Formula	Symmetry	Theory	Result
In5P2Sb3	I-4m2	LAK	unit cell volume (20 atoms) 659.0 Å³; volume per atom 32.95 Å³
NbHfCSi	R3m	MACE-MPA-0 (machine-learned potential)	volume of the unit cell (hexagonal axes) 179.7 Å³; number of formula units Z 3; volume per atom 14.97 Å³
In$_2$ScYN$_4$	Cmmm	DFT-PBEsol	unit-cell volume 202.1 Å³; number of atoms in the cell 16
C$_{16}$H$_{13}$ClINO	P$\bar{1}$	r2SCAN+rVV10	cell volume V (Z = 2) 721.4 Å³; volume per atom 10.93 Å³